derived from AMSET without the carriers' screening of phonons (r2SCAN's bands fitted to HSE06's, with spin-orbit coupling), and from the phonons' Boltzmann equation (r2SCAN+rVV10) predicts that Sr$_3$SbBr$_3$ (space group #221) has a dimensionless figure of merit at 600 K, optimized over hole concentration, with the phonon thermal conductivity scaled from 300 K of 0.176. derived from AMSET without the carriers' screening of phonons (r2SCAN's bands fitted to HSE06's, with spin-orbit coupling), and from the phonons' Boltzmann equation (r2SCAN+rVV10) gives ordered GeSe$_{0.875}$S$_{0.125}$ (space group #2) a dimensionless figure of merit at 600 K, optimized over hole concentration, with the phonon thermal conductivity scaled from 300 K of 0.397.